First-principles data

r2SCAN+rVV10 run on In2PaBr6 in P21/c finished: root-mean-square displacement of In along one axis at 0 K = 0.063 angstrom, root-mean-square displacement of Pa along one axis at 0 K = 0.039 angstrom, root-mean-square displacement of Br along one axis at 0 K = 0.060 angstrom
r²SCAN run on LaNi2As2 in P4/nmm finished: root-mean-square displacement of La along one axis at 0 K = 0.034 angstrom, root-mean-square displacement of Ni along one axis at 0 K = 0.048 angstrom, root-mean-square displacement of As along one axis at 0 K = 0.039 angstrom
r2SCAN+U run on Ti4O7 in P1 finished: root-mean-square displacement of Ti along one axis at 0 K = 0.040 angstrom, root-mean-square displacement of O along one axis at 0 K = 0.054 angstrom
r2SCAN+rVV10 run on leiteite (zinc metaarsenite) finished: root-mean-square displacement of Zn along one axis at 0 K = 0.046 angstrom, root-mean-square displacement of As along one axis at 0 K = 0.041 angstrom, root-mean-square displacement of O along one axis at 0 K = 0.062 angstrom